DFT results

Formula, Space group, Theory, Bulk modulus [GPa]
Al2Se5, I4/m, SevenNet-0 (machine-learned potential), 16
CuAg4Au4, I4/mmm, r²SCAN, 130
Y2ReAl3, R-3m, r²SCAN+rVV10, 113
La3Co2Ga4, C2/m, r²SCAN, 63
GdSnTe, P4/nmm, r²SCAN+rVV10, 59
Sc2SbBi, R-3m, r²SCAN, 67
Cd5S4Te, R3m, PBEsol, 55
Ru2Si, I4/mmm, r²SCAN, 288